DFT results

Formula; Symmetry; Functional; Result
Sc2NiGa2; Amm2, No. 38; DFT-PBEsol; "unit-cell volume 166.8 Å³; number of atoms in the cell 10"
BaIn6Sn2; P4/mmm, No. 123; DFT (LDA); "conventional cell volume 249.4 Å³; number of formula units Z 1; volume per atom 27.72 Å³"